Simulation summary

## AgSbS₁₆F₆ [C2/c]
r2SCAN+D3(BJ) results
shortest Sb nearest-neighbour distance: 1.891 Å
maximum distance from Sb to its first-shell neighbors: 1.906 Å